Computed values

Ba2PdAg3Sn4 [P-4m2], 119Sn Mössbauer spectrum
functional: DFT (r2SCAN)
average isomer shift relative to CaSnO3 or SnO2: 2.08 mm/s

tetragonal LaPdSn3 [I4mm], Sn-119 Mossbauer data
functional: DFT (r2SCAN)
average isomer shift relative to CaSnO3 or SnO2: 2.12 mm/s

Li9Al4Sn5 [P-3m1], 119Sn Mössbauer spectrum
functional: DFT (r2SCAN)
average isomer shift relative to CaSnO3 or SnO2: 2.01 mm/s

monoclinic LaIrAuSn2 [P21/m], Sn-119 Mossbauer data
functional: DFT (r2SCAN)
average isomer shift relative to CaSnO3 or SnO2: 1.64 mm/s

orthorhombic Y2IrSn4 [Amm2], Sn-119 Mossbauer data
functional: DFT (r2SCAN)
average isomer shift relative to CaSnO3 or SnO2: 1.93 mm/s

orthorhombic Sr4GaSn3 [Pmm2], Sn-119 Mossbauer data
functional: DFT (r2SCAN)
average isomer shift relative to CaSnO3 or SnO2: 1.95 mm/s

monoclinic La5Sn4 [C2/m], Sn-119 Mossbauer data
functional: DFT (r2SCAN)
average isomer shift relative to CaSnO3 or SnO2: 1.95 mm/s

Sr2NiAuSn4 [Amm2], 119Sn Mössbauer spectrum
functional: DFT (r2SCAN)
average isomer shift relative to CaSnO3 or SnO2: 1.97 mm/s

tetragonal YPdSn3 [I4mm], Sn-119 Mossbauer data
functional: DFT (r2SCAN)
average isomer shift relative to CaSnO3 or SnO2: 2.14 mm/s